[r2SCAN] half-Heusler GeIrNb: lowest optical phonon at the zone centre (negative if imaginary) = 200.0 cm⁻¹, mean linear thermal expansion coefficient at 300 K = 5.501 10⁻⁶/K, mean Grüneisen parameter at 300 K = 1.586, heat capacity at constant pressure at 300 K = 70.26 J/(mol K), entropy at 298.15 K = 90.42 J/(mol K)
[PET-OMAD-S (machine-learned potential)] AsLa₄Te₃ (space group Cmmm): lowest optical phonon at the zone centre (negative if imaginary) = 48.18 cm⁻¹, mean linear thermal expansion coefficient at 300 K = 13.66 10⁻⁶/K, mean Grüneisen parameter at 300 K = 1.903, heat capacity at constant pressure at 300 K = 199.76 J/(mol K), entropy at 298.15 K = 355.76 J/(mol K)